Computed values

Formula & Space group & System & Functional & Orientationally averaged lattice thermal conductivity κ_lat with boundary scattering in 20 nm grains and a modified mass for one element (HSE06-BTE, T = 300 K) [W/m-K] \\
\hline
8H-zinc(II) sulfide & P6₃mc & temperature: 300, grain: 20, mass of: S, mass: 79.0 & Boltzmann equation in the hybrid HSE06, with S's mass set to 79 & 4.78 \\